| Formula | Functional | Remark | Result |
|---|---|---|---|
| indium oxide (110) [Ia-3] on top of barium iodide (101) [Pnma] | r2SCAN+rVV10 with HSE06 band edges | - | VBM of In2O3 relative to BaI2 -1.30 eV; CBM of In2O3 relative to BaI2 -2.59 eV |
| bismuth oxyselenide (103) [I4/mmm] on top of gallium arsenide (110) [F-43m] | r2SCAN+rVV10 with HSE06 band edges | - | VBM of Bi2O2Se relative to GaAs -0.89 eV |
| lutetium tantalate (010) [P2/c] on top of niobium pentoxide (111) [C2/c] | r2SCAN+rVV10 with HSE06 band edges | - | VBM of LuTaO4 relative to Nb2O5 0.05 eV; CBM of LuTaO4 relative to Nb2O5 1.65 eV |
| Sm2O2Se(01-11) [P-3m1] on top of copper gallium sulfide (101) [I-42d] | r2SCAN+rVV10 with HSE06 band edges | 4f levels left out | VBM of Sm2O2Se relative to CuGaS2 -0.100 eV; CBM of Sm2O2Se relative to CuGaS2 0.688 eV |
| silica(101) [P41212] on top of CuBS2(103) [I-42d], lattice match 2 | r2SCAN+rVV10 with HSE06 band edges | - | VBM of SiO2 relative to CuBS2 -3.91 eV; CBM of SiO2 relative to CuBS2 0.908 eV |
| barium bromide (001) [Pnma] on top of silica(10-10) [P3221] | r2SCAN+rVV10 with HSE06 band edges | - | VBM of BaBr2 relative to SiO2 1.50 eV; CBM of BaBr2 relative to SiO2 -1.17 eV |
| lanthanum rhodate (100) [Pnma] on top of zinc sulfide (110) [F-43m] | r2SCAN+rVV10 with HSE06 band edges | - | VBM of LaRhO3 relative to ZnS 0.965 eV; CBM of LaRhO3 relative to ZnS -0.292 eV |
| sodium oxide (111) [Fm-3m] on top of bismuth vanadate (110) [C2/c] | r2SCAN+rVV10 with HSE06 band edges | - | VBM of Na2O relative to BiVO4 1.11 eV; CBM of Na2O relative to BiVO4 1.56 eV |